| Crystal | Space group | System | Theory | Remark | Result |
|---|---|---|---|---|---|
| Zr₄GaC₂P | P6̄m2 | - | r2SCAN | - | C 2p-band center vs. EF (occupied states) -2.95 eV; P 3p electron count per atom (filled states) 3.8; P 3p-band center vs. EF (occupied states) -2.93 eV |
| CdSnZn₂Te₄ | C2/m | - | r2SCAN | - | computed bandgap energy 0.00 eV |
| In₄As₃S | I4̄2m | - | r²SCAN+rVV10 | - | enthalpy of formation -0.34 eV atom⁻¹ |
| Ba₂Si₅N₈ | Pmn2₁ | native Si interstitial (Siᵢ) | r²SCAN with HSE06 band edges | further charges may be stable | emission linewidth at 300 K for electron capture by the +4 charge state 0.59 eV |